DFT results

* hexagonal NbNiCuAl (P6<sub>3</sub>mc): r2SCAN+rVV10 unit cell volume (8 atoms) 109.4 Å³
* YTl2BiSeS3 (Pm): DFT (r2SCAN) unit cell volume (8 atoms) 220.4 Å³